First-principles data

According to r2SCAN, orthorhombic Ag2SiTe3 (Imm2) (uniaxial strain ε = -0.75% along [100]) has a distance from tellurium to the furthest atom in its first coordination sphere of 2.797 angstrom.